Computed values

Mn4AsPo2 (space group I4/mmm) by DFT-r2SCAN => formation energy ΔEcp relative to the most competing phases 62 meV per atom, DOS at the Fermi level 0.37 per eV per atom